Computed values

GaMn5 (Cmmm) / Meep, on r2SCAN / extinction ratio of the wire-grid polariser at a wavelength of 248 nm: 30.4 dB / wire-grid polarizer transmittance at 248 nm: 49 %